Simulation summary

| Compound | Symmetry | Theory | CIELAB lightness L* | CIELAB a* | CIE b* | C* |
|---|---|---|---|---|---|---|
| SnRhCa | Pnma | r2SCAN meta-GGA | 76 | 9 | 7 | 11 |
| AuIr4La2Ge3 | P-4m2 | r2SCAN meta-GGA | 75 | 3 | -1 | 3 |
| AlNiYb | P-62m | r2SCAN meta-GGA | 80 | 0.00 | 2 | 2 |
| BiRh2Mg | I4/mmm | r2SCAN meta-GGA | 78 | 4 | -1 | 4 |
| Rh3Y4 | R-3m | r2SCAN meta-GGA | 77 | 0.00 | 13 | 13 |
| AlNi5 | Cmmm | r2SCAN meta-GGA | 85 | 0.00 | 2 | 2 |
| Sc4Sb2O | I4/mmm | r2SCAN meta-GGA | 61 | 3 | -6 | 7 |
| Sc6TeSe5 | C2/m | r2SCAN meta-GGA | 66 | 16 | 45 | 48 |
| Ti3CN2 | Immm | r2SCAN meta-GGA | 58 | 4 | -5 | 6 |
| Ir3YSi7 | R-3c | r2SCAN meta-GGA | 73 | 1 | -2 | 2 |
| GaMn2Zr3 | P4/mmm | r2SCAN meta-GGA | 81 | -2 | 9 | 9 |
| Ir4Ti4Zr5 | I4/m | r2SCAN meta-GGA | 77 | 0.00 | 6 | 6 |
| Ru5VTa2 | Pbam | r2SCAN meta-GGA | 81 | -1 | -1 | 1 |
| Zn2CuHf | F-43m | r2SCAN meta-GGA | 75 | 3 | 9 | 9 |
| Ag2Au3Ga2 | C2/m | r2SCAN meta-GGA | 89 | 0.00 | 3 | 3 |
| Au3Ag2La4 | C2/m | r2SCAN meta-GGA | 81 | 2 | 10 | 10 |